Simulation summary

formula  symmetry  theory  mean atomic volume [Å3/atom]
Ca3LaB24  Cmmm  r2SCAN  10
CsPdPaSe3  P21/m  r²SCAN+rVV10  30
Mn2BO4  Pnma  r²SCANh  10
Ga2CrN3  C2/m  PBE0  9